First-principles data

r²SCAN+rVV10 run on ordered PuBr₀.₅Cl₁.₅ [C2/m, No. 12] finished: energy above hull = 97 meV/atom, cohesive energy = 4.27 eV/atom, density = 6.33 g/cm³, formation energy with spin-orbit coupling = -2.045 eV/atom
r²SCAN+rVV10 run on Rb3CuMg2Br9 [C2/m] finished: energy above hull = 47 meV/atom, cohesive energy = 3.11 eV/atom, density = 4.15 g/cm³
r²SCAN+rVV10 run on PbIn₂NpCl₈ [P2/m, No. 10] finished: energy above hull = 145 meV/atom, cohesive energy = 3.55 eV/atom, density = 4.25 g/cm³, formation energy with spin-orbit coupling = -1.533 eV/atom
r²SCAN+rVV10 run on Rb₂Cu₂ThTe₄ [C2/m, No. 12] finished: energy above hull = 2 meV/atom, cohesive energy = 3.93 eV/atom, density = 6.01 g/cm³, formation energy with spin-orbit coupling = -1.005 eV/atom
r²SCAN+U run on Sr6MnO8 [Fm-3m] finished: energy above hull = 98 meV/atom, density = 4.71 g/cm³
r²SCAN+rVV10 run on K₃ScPu₂S₆ [C2/m, No. 12] finished: energy above hull = 11 meV/atom, cohesive energy = 4.73 eV/atom, density = 4.58 g/cm³, formation energy with spin-orbit coupling = -1.978 eV/atom
r²SCAN run on phenacite-type Ge₃N₄ finished: energy above hull = 0.0 meV/atom, cohesive energy = 4.56 eV/atom, density = 5.27 g/cm³; vs observed: Ge3N4 (phase not stated): density 5.25 g/cm³ (300 K)
r²SCAN+rVV10 run on MgCPH6Cl3 [P1] finished: energy above hull = 0.0 meV/atom, cohesive energy = 3.38 eV/atom, density = 1.72 g/cm³